Calculated properties

Q: What does MS-B86bl give for cinnabar-type HgTe (remark: doubtful: it relaxed to a cell whose proportions differ from the given one's by over 8%)?
A: The cell volume (Z = 3) is 237.7 Å³ and the volume per atom is 39.61 Å³.

Q: What does DFT (PBEsol) give for TiTa2NbO8 (space group C222, #21)?
A: The cell volume (24 atoms) is 278.2 Å³.